Calculated properties

According to r2SCAN+rVV10 with HSE06 band edges, I4/m Ti5Se4(110) on Pnma GeS(100) (remark: this method failed a lab check: a barrier's change between two metals on one substrate) has an n-type Schottky barrier of 0.44 eV and a p-type Schottky barrier of 1.25 eV.
At the r2SCAN+rVV10 with HSE06 band edges level, a Co(0001)/MgGa2O4(001) (spinel type) stack shows an n-type Schottky barrier of 1.62 eV.
At the r2SCAN with HSE06 band edges level, AuSn in contact with GaSb(001) (remark: this method failed its lab check) shows an n-type Schottky barrier of 0.45 eV and a p-type Schottky barrier of 0.09 eV.
According to r2SCAN+rVV10 with HSE06 band edges, monoclinic NbAs2(001) deposited on orthorhombic AlGaN2(110) [wurtzite (10-10)], lattice match 3 (remark: this method failed a lab check: a barrier's change between two metals on one substrate) has an n-type Schottky barrier of 1.76 eV and a p-type Schottky barrier of 2.63 eV.
At the r2SCAN with HSE06 band edges level, YCu2 in contact with AlN(000-1) (remark: this method failed its lab check) shows an n-type Schottky barrier of 2.38 eV and a p-type Schottky barrier of 3.23 eV.
At the r2SCAN+rVV10 with HSE06 band edges level, monolayer GaS on Ni(110) (remark: this method failed a lab check: a barrier's change between two contacts, against spectra) shows an n-type Schottky barrier of 0.788 eV and a p-type Schottky barrier of 2.487 eV.
According to r2SCAN+rVV10 with HSE06 band edges, tetragonal NbP(101) deposited on orthorhombic perovskite BaPbO3(001) (remark: this method failed a lab check: a barrier's change between two metals on one substrate) has an n-type Schottky barrier of -1.33 eV and a p-type Schottky barrier of 1.85 eV.
According to r2SCAN with HSE06 band edges, ScAg on 3C-SiC(001) (remark: this method failed its lab check) has an n-type Schottky barrier of 0.03 eV and a p-type Schottky barrier of 2.19 eV.
At the r2SCAN with hybrid band edges level, an Y0.6Lu0.4O1.5/GaP gate stack (remark: a learned potential made the glass; this method failed its lab check) shows a conduction band discontinuity ΔEc (positive if higher in Y0.6Lu0.4O1.5) of 1.122 eV and a valence band discontinuity ΔEv (positive if higher in GaP) of 2.069 eV.
According to r2SCAN+rVV10 with HSE06 band edges, NbS2/monolayer HfSe2 (remark: this method failed a lab check: a barrier's change between two contacts, against spectra) has an n-type Schottky barrier of 1.157 eV and a p-type Schottky barrier of -0.021 eV.
At the r2SCAN+rVV10 with HSE06 band edges level, monolayer HfSe2 on PdBi2 (remark: this method failed a lab check: a barrier's change between two contacts, against spectra) shows an n-type Schottky barrier of 0.204 eV and a p-type Schottky barrier of 0.932 eV.
According to r2SCAN+rVV10 with HSE06 band edges, inverse perovskite Ti3InN(100) deposited on tetragonal SnO(001) (remark: this method failed a lab check: a barrier's change between two metals on one substrate) has an n-type Schottky barrier of -0.25 eV and a p-type Schottky barrier of 0.50 eV.